Computed values

| Crystal | Space group | Method | Result |
|---|---|---|---|
| Fe3MoO6 | P-1 | r2SCAN+U | total magnetic moment per atom 0.20 μB/atom |
| Cs2SmSc2SbO8 | P-1, triclinic | r²SCAN | D_calc 4.79 g/cm3; energy above the convex hull of competing phases 78 meV per atom |